Calculated properties

1. rhombohedral CdAlBiTe (R3m): phonons at Γ and the response to a field (r2SCAN+rVV10) ε_static as supplied to AMSET 13.9, effective energy of the polar optical phonons 23 meV